Calculated properties

Ti2HfC2N (space group I4mm) | GGA-PBEsol | volume of the unit cell (12 atoms): 126.6 Å³
Bi2CrAlO6 (space group R3) | r2SCAN+rVV10 | volume of the unit cell (hexagonal axes): 341.5 Å³ | number of formula units Z: 3 | volume per atom: 11.38 Å³
ErCu4In (space group F-43m) | PET-OMat-S (machine-learned potential) | volume of the unit cell (Z = 4): 374.0 Å³
GeSi3 (space group Cc) | GGA-PBEsol | volume of the unit cell: 297.4 Å³ | number of formula units Z: 4 | volume per atom: 18.59 Å³
CoNi2Pd4Sb (space group P4/mmm) | GGA-PBEsol | volume of the unit cell (8 atoms): 109.9 Å³ | volume per atom: 13.73 Å³
Ga5N3As2 (space group Cm) | PET-OMat-S (machine-learned potential) | volume of the unit cell (20 atoms): 319.4 Å³
TlAsSe3 (space group P21) | GGA-PBEsol | volume of the unit cell (Z = 2): 277.5 Å³
HfZrSi2O8 (space group P422) | GGA-PBEsol | volume of the unit cell: 115.7 Å³ | number of formula units Z: 1 | volume per atom: 9.642 Å³